Calculated properties

[r2SCAN] ZrIrGa [P-62m]: reflectance (450 nm) = 52 %, reflectance (550 nm) = 51 %, reflectance (633 nm) = 46 %, reflectance (650 nm) = 45 %
[r2SCAN] Zr2ZnGa9 [P4/mmm]: reflectance (450 nm) = 72 %, reflectance (550 nm) = 69 %, reflectance (633 nm) = 71 %, reflectance (650 nm) = 72 %
[r2SCAN] Ti2TaC2 [C2/c]: reflectance (450 nm) = 43 %, reflectance (550 nm) = 49 %, reflectance (633 nm) = 52 %, reflectance (650 nm) = 51 %
[r2SCAN] ZrZnGaAl [Pmmm]: reflectance (450 nm) = 55 %, reflectance (550 nm) = 52 %, reflectance (633 nm) = 48 %, reflectance (650 nm) = 47 %